Crystal & Symmetry & Theory & Result \\
\hline
ordered Ga$_{0.25}$Al$_{0.75}$P & Cm & AM05 & cell volume V 330.8 Å³; number of atoms in the cell 16; volume per atom 20.68 Å³ \\
ordered ZrSi$_{0.5}$Ge$_{0.5}$ & Pmn2$_{1}$ & PBE+rVV10L & unit cell volume (8 atoms) 146.3 Å³ \\
ZnHgSTe & Cm & GGA-PBEsol & cell volume V 422.3 Å³; number of formula units Z 4 \\
Bi$_{2}$YO$_{4}$Cl & P4/mmm & MACE-MPA-0 (machine-learned potential) & unit cell volume (Z = 1) 138.9 Å³ \\
RhIr$_{2}$ & I4/mmm & GGA-PBEsol & cell volume 83.40 Å³; number of formula units Z 2 \\
Ta3VO10 & Pm & SevenNet-l3i5 (machine-learned potential) & unit cell volume (Z = 1) 192.9 Å³; volume per atom 13.78 Å³ \\
CuAgTl$_{2}$F$_{8}$ & P$\bar{1}$ & r²SCAN & conventional cell volume 171.7 Å³; number of formula units Z 1; volume per atom 14.31 Å³ \\
ScBi2SbS6 & P1 & GGA-PBEsol & volume of the unit cell 507.0 Å³; number of formula units Z 2 \\